r²SCAN gives Ca4HfO4 in P4/nmm a γ (most stable face and termination) of 0.76 J/m². r²SCAN gives MgZr2 in #166 a γ (most stable face and termination) of 0.93 J/m² and a work function of the most stable termination of the lowest-energy surface of 3.99 eV.